First-principles data

When K3YAc2Te6 [C2/m] is calculated with r2SCAN+rVV10, the cell volume is 932.4 Å³ and the number of atoms in the cell is 24.